DFT results

formula  symmetry  method  remark  total magnetic moment per formula unit [μB]
Ga2RuLi  P4/mmm  DFT-r2SCAN  -  0.00
PdAg2O2  Immm  DFT-r2SCAN  -  0.00
L12 PtFe3  -  DFT-r2SCAN  -  9.44
SrAlAsTe  Pca21  DFT-HSE06  -  0.00
NiLa2SrS2  Cmcm  DFT-r2SCAN  -  0.00
V64Al31SnC32  P-6m2  DFT-r2SCAN  -  0.00
Y4C2Cl5  Immm  r²SCAN+rVV10  -  0.00
ZnFe4VO8  Imm2  PBE+U  another spin order may be lower  0.99
TaYNiSrO6  F-43m  PBEsol+U  another spin order may be lower  2.0
GeS2  P4_2/nmc  r²SCAN+rVV10  -  0.00
V2Al3Li5O10  C2/m  r²SCAN+U  -  0.00
Mn3Co8Si5  Pm-3m  DFT-r2SCAN  -  17.00
BeBaP2O7  C2  DFT-r2SCAN  -  0.00
Fe4MnB2P  I4/mcm  DFT-r2SCAN  -  11.19
FeTaZr2  P4mm  DFT-r2SCAN  -  1.31
Hf2MoB6  P6/mmm  DFT-PBEsol  -  0.00
GaFeMn  P-3m1  DFT-PBE  -  0.4
ZrYN2  R-3m  DFT (LDA)  -  0.00
GdCo3B2  P6/mmm  DFT-r2SCAN  -  7.00
In3K2  I4/mmm  r²SCAN+rVV10  -  0.00
MoVFeO7  R3  r²SCAN+U  -  0.00
CeB6  Pm-3m  B3LYP  in its own antiferromagnetic order  0.00
monoclinic NbTe2  C2/m  r²SCAN+rVV10  -  0.00
FeCrB2  Amm2  optB88-vdW  -  2.20
AlCuCo  Fmmm  WC  another spin order may be lower  1.10
Ru3LaBa2O9  P-3m1  revPBE  another spin order may be lower  4.13
Hf2KAs3  P-3m1  r²SCAN+rVV10  -  0.00
C10H22Cl2CuN2O8S2  P-1  r²SCAN+rVV10  -  1.00
BaFe2Cl8  I-4  r²SCAN+rVV10  -  0.00
TiPbTeO6  Pna2_1  DFT-r2SCAN  -  0.00
Fe3Sr2O3Se2  Pbam  DFT-r2SCAN  -  0.00
PtNi  R-3m  AM05  -  1.05